crystal  space group  functional  result
orthorhombic cesium lead bromide  Pnma, no. 62  MACE-MPA-0 (machine-learned potential)  unit-cell volume (Z = 4) 816.4 Å³
Sr2Ge4Sb3As  Cm  DFT (PBEsol)  unit-cell volume 528.1 Å³; number of atoms in the cell 20; volume per atom 26.40 Å³
Al3BP4  P-4m2  DFT-LDA  volume of the unit cell 141.4 Å³; number of atoms in the cell 8; volume per atom 17.68 Å³
monoclinic Na2O4SnZn  C2/m, no. 12  MACE-MPA-0+D3(BJ) (machine-learned potential)  unit cell volume (Z = 2) 185.1 Å³